DFT results

SevenNet-l3i5 (machine-learned potential) predicts that fcc niobium has a volume of the conventional unit cell of 75.70 Å³, a number of atoms in the cell of 4 and a volume per atom of 18.93 Å³.
GGA-PBE gives Cs6Se2ICl in P-6m2 a volume of the conventional unit cell (10 atoms) of 585.0 Å³ and a volume per atom of 58.50 Å³.
mBEEF gives ScHfIrPd in F-43m a volume of the conventional unit cell of 274.4 Å³ and a number of formula units Z of 4.
MACE-MPA-0+D3(BJ) (machine-learned potential) predicts that CdZnAl4O8 in F-43m has a volume of the conventional unit cell of 563.7 Å³ and a number of atoms in the cell of 56.
r²SCAN gives MgAlF5 in C2/c a volume of the conventional unit cell of 312.8 Å³, a number of atoms in the cell of 28 and a volume per atom of 11.17 Å³.
r²SCAN gives CaRuO3 in Pnma a volume of the conventional unit cell (20 atoms) of 226.6 Å³.
r²SCAN predicts that α-yttrium trialuminide has a volume of the conventional unit cell of 156.5 Å³ and a number of formula units Z of 2.
DFT-LDA gives CaSn2Br6 in R-3m a volume of the conventional unit cell (hexagonal axes) of 825.2 Å³ and a number of formula units Z of 3.
rigid-ion Morse (force field) gives Sr3ZrTi2O9 in P4/mmm a volume of the conventional unit cell (15 atoms) of 194.1 Å³.
r²SCAN predicts that Mn2Pd3Au6 in C2/m has a volume of the conventional unit cell of 359.8 Å³ and a number of formula units Z of 2.
GGA-PBEsol gives RbLiZnSe2 in I-4m2 a volume of the conventional unit cell (Z = 2) of 235.6 Å³.
r²SCAN gives Cs2HfCl4Br2 in C2/m a volume of the conventional unit cell (18 atoms) of 595.3 Å³ and a volume per atom of 33.07 Å³.